At the r²SCAN level, Mn<sub>2</sub>FeNbO<sub>6</sub> [R3, #146] shows a net magnetic moment per formula unit of 5.0 μB.